Computed values

Q: What does r2SCAN+U give for the niobium vanadium oxide NbVO₄ in C2/m (T/K = 300)?
A: The frequency ω at which the normalized cumulative κL reaches 50% is 81 cm^-1 and the frequency ω at which the normalized cumulative κL reaches 90% is 276 cm^-1.

Task: estimate the r2SCAN result for wurtzite-derived Mg₂SbN₃ (T/K = 600).
Answer: frequency ω at which the normalized cumulative κL reaches 50% 72 cm^-1 and frequency ω at which the normalized cumulative κL reaches 90% 229 cm^-1

Q: What does r2SCAN give for the magnesium platinum fluoride MgPtF₆ in R3̄ (T/K = 600)?
A: The frequency ω at which the normalized cumulative κL reaches 50% is 59 cm^-1 and the frequency ω at which the normalized cumulative κL reaches 90% is 206 cm^-1.

Q: What does r2SCAN+U give for the barium tantalum vanadium oxide Ba₃Ta₂VO₉ in P3̄m1 (T/K = 600)?
A: The frequency ω at which the normalized cumulative κL reaches 50% is 65 cm^-1 and the frequency ω at which the normalized cumulative κL reaches 90% is 308 cm^-1.